First-principles data

melt-quenched amorphous O66.67Hf16.67Si16.67, interstitial O, site-averaged
functional: HSE06
remark: this method failed its lab check; a learned potential made the glass
effective correlation energy U (charge 0): 1.15 eV
effective correlation energy U (charge -1): -0.21 eV

amorphous Hf2Si2O5N2, Mn on Si's site, mean over sites
functional: HSE06
remark: this method failed its lab check in oxides; a learned potential made the glass; only 3 of 6 sites gave a value
effective correlation energy U (charge 0): 0.59 eV

melt-quenched amorphous O60Al40, Ca interstitial, site-averaged
functional: HSE06
remark: this method failed its lab check; a learned potential made the glass; only 1 of 6 sites gave a value
effective correlation energy U (charge +1): 0.11 eV

melt-quenched amorphous Si40N40O20, interstitial O, site-averaged
functional: HSE06
remark: this method failed its lab check in oxides; a learned potential made the glass
effective correlation energy U (charge -1): -0.66 eV